Computed values

[r²SCAN+rVV10] SmBr3 in Cmcm: unit cell volume (Z = 4) = 466.4 Å³
[r²SCAN+rVV10] AcLaN2 in Pmm2: unit cell volume = 79.72 Å³, number of formula units Z = 1
[PBE] SrH2 in Fm-3m: unit-cell volume = 202.3 Å³, number of atoms in the cell = 12, volume per atom = 16.86 Å³
[r2SCAN] Nb2Ru2CN3 in P2/m: unit cell volume = 82.70 Å³, number of formula units Z = 1
[r2SCAN] ZnCd3Se4 in P-43m: volume of the unit cell = 217.5 Å³, number of formula units Z = 1
[PBEsol] MgGeN2 in P-6m2: volume of the conventional unit cell = 44.06 Å³, number of formula units Z = 1
[HSE06] Al(CO3)(OH)·H2O in Cc: volume of the unit cell = 357.6 Å³, number of atoms in the cell = 40, volume per atom = 8.940 Å³
[r2SCAN] NiCa6O8 in Fm-3m: volume of the unit cell = 819.0 Å³, number of atoms in the cell = 60
[HSE06] Mg3P2O8 in Cmce: conventional cell volume = 513.8 Å³, number of formula units Z = 4
[HSE06] Cs2O in R-3m: unit cell volume (hexagonal axes) = 339.5 Å³, number of formula units Z = 3, volume per atom = 37.72 Å³
[PET-MAD-S 1.6+D3(BJ) (machine-learned potential)] Rh2O3(II)-type Al2O3: cell volume = 165.1 Å³, number of atoms in the cell = 20, volume per atom = 8.254 Å³
[r2SCAN] Th2Ca2C5 in Pbam: volume of the conventional unit cell = 312.5 Å³, number of formula units Z = 2
[PBEsol] SnTi2GeO8 in P-1: conventional cell volume = 127.1 Å³, number of formula units Z = 1, volume per atom = 10.59 Å³
[LDA] ZrYC2 in P4/mmm: volume of the conventional unit cell = 54.87 Å³, number of atoms in the cell = 4, volume per atom = 13.72 Å³
[PBEsol] PbGe2SiO8 in C2: cell volume (24 atoms) = 358.4 Å³
[r²SCANh] Sn8CuSrBa6O24 in Amm2: volume of the unit cell (80 atoms) = 1108 Å³